Simulation summary

* tetragonal Ru7Ti2Ta5 [#123]: PET-OMat-S (machine-learned potential) cell volume (14 atoms) 218.4 Å³
* CuPt-ordered Ga2SbAs [R3m]: GGA-PBE cell volume (hexagonal axes) 326.5 Å³, number of formula units Z 3
* trigonal Sn2ZrPb3O9 [#164]: r²SCAN+rVV10 cell volume (Z = 1) 205.6 Å³
* monoclinic titanium pyrophosphate (TiP2O7) [#14]: r²SCAN cell volume 514.8 Å³, number of formula units Z 4